DFT (r2SCAN) run on rhombohedral WSc2B6 [No. 166] finished: formation energy = -0.85 eV per atom
DFT (r2SCAN) run on Ti3Ir2Ga [P4/mmm] finished: formation energy = -0.78 eV per atom
r2SCAN+rVV10 run on tetragonal CuPdLa2 [No. 123] (remark: doubtful: it includes the strain energy of another functional's geometry) finished: formation energy = -0.43 eV per atom
r2SCAN+U run on Li9Co7O16 [P-1] finished: formation energy = -1.68 eV per atom
DFT (PBEsol) run on orthorhombic Ti2WSi3 [No. 38] finished: formation energy = -0.44 eV per atom
vdW-DF-C09 run on tetragonal AlCo3Ti2 [No. 123] (remark: doubtful: it includes the strain energy of another functional's geometry) finished: formation energy = -0.52 eV per atom
DFT (r2SCAN) run on Hf5Ru4Zn [P4/mmm] finished: formation energy = -0.73 eV per atom
rev-vdW-DF2 run on PbInN [P4/nmm] finished: formation energy = 0.43 eV per atom
AM05 run on cubic V3Te [No. 223] finished: formation energy = -0.21 eV per atom
MACE-MPA-0 (machine-learned potential) run on monoclinic Cu4Ba3Sb4 [No. 12] finished: formation energy = -0.57 eV per atom
DFT (r2SCAN) run on tetragonal CrMo4Ta3 [No. 123] finished: formation energy = -0.07 eV per atom
DFT (r2SCAN) run on hexagonal ZnCuPdMg3Y3 [No. 174] finished: formation energy = -0.41 eV per atom
DFT (r2SCAN) run on orthorhombic Sc5O2N3 [No. 71] finished: formation energy = -2.66 eV per atom
hybrid DFT (HSE06) run on orthorhombic InLiSSe [No. 24] finished: formation energy = -1.04 eV per atom
DFT (r2SCAN) run on Ti3VN4 [Pm-3m] finished: formation energy = -1.79 eV per atom
r2SCAN+SOC run on tetragonal TaHf2C3 [No. 139] finished: formation energy = -1.03 eV per atom
r2SCAN+U run on tetragonal OsMnNa2O6 [No. 87] finished: formation energy = -1.65 eV per atom
DFT (r2SCAN) run on TaNbSi [Fmmm] finished: formation energy = -0.62 eV per atom
DFT (r2SCAN) run on antifluorite Li2Se finished: formation energy = -1.43 eV per atom [expt.: formation enthalpy = -434.1 kJ/mol (298.15 K)]
DFT (r2SCAN) run on hexagonal Ti3Zr3SiAs2 [No. 189] finished: formation energy = -1.06 eV per atom
RPBE run on tetragonal NiMn [No. 123] finished: formation energy = -0.21 eV per atom
GAM run on tetragonal NiMnYGe2 [No. 119] (remark: doubtful) finished: formation energy = -0.38 eV per atom
DFT (r2SCAN) run on tetragonal Be2Nb3 [No. 127] finished: formation energy = -0.15 eV per atom
BLYP run on CsCdAuS2 [Cmme] finished: formation energy = -0.81 eV per atom
DFT (r2SCAN) run on monoclinic HfGeH [No. 12] finished: formation energy = -0.54 eV per atom
PET-OMat-S (machine-learned potential) run on tetragonal CuNa2AsS4 [No. 121] finished: formation energy = -0.49 eV per atom
DFT (r2SCAN) run on monoclinic Al3AgNa2Se6 [No. 15] finished: formation energy = -1.06 eV per atom
r2SCAN+U run on monoclinic Np2LiNa3O6 [No. 12] finished: formation energy = -2.68 eV per atom
r2SCAN+rVV10 run on La4AsPS2 [P2/m] finished: formation energy = -2.19 eV per atom
DFT-LDA run on tetragonal VTiN [No. 129] finished: formation energy = -1.50 eV per atom
r2SCAN+rVV10 run on Cs3SmP2S8 [P21/c] finished: formation energy = -1.31 eV per atom
hybrid DFT (HSE06) run on rhombohedral Ga2In3As4Sb [No. 160] (remark: doubtful: it includes the strain energy of another functional's geometry) finished: formation energy = -0.31 eV per atom